DFT results

GFN1-xTB (tight binding) run on AlGaIn2P4 in Pm finished: unit-cell volume = 191.0 Å³, number of formula units Z = 1
DFT (r2SCAN) run on MoScC2 in Cmcm finished: unit-cell volume (48 atoms) = 540.0 Å³